Calculated properties

formula  symmetry  theory  mean free path of electrons at 300 K in r2SCAN [nm]
cubic Ir2 Mg1 Si1  Fm3̄m  phonons alone in r2SCAN, at 300 K  67.0
C49-titanium disilicide  -  phonons alone in r2SCAN, at 300 K  14.2
PdBi  P63/mmc  phonons alone in r2SCAN, at 300 K  9.8
hexagonal Al3 Be1 Mg3 Si2  P6̄2m  phonons alone in r2SCAN, at 300 K  13.1
orthorhombic Al2 Cu2 Li1 Y1  Cmmm  phonons alone in r2SCAN, at 300 K  8.1
hexagonal Cu1 Sr1  P6₃/mmc  phonons alone in r2SCAN, at 300 K  18.2
Ti3Au2C2  R-3m  phonons alone in r2SCAN, at 300 K  6.6
Hf2SnB2  P-6m2  phonons alone in r2SCAN, at 300 K  21.5
tetragonal Al1 Tc1 Zr2  P4/mmm  phonons alone in r2SCAN, at 300 K  12.3
hexagonal Al1 N2 P1 Ti4  P6̄m2  phonons alone in r2SCAN, at 300 K  9.7
MgPtTe  F-43m  phonons alone in r2SCAN, at 300 K  12.2
tetragonal Cu1 In1 Pt2  P4/mmm  phonons alone in r2SCAN, at 300 K  21.8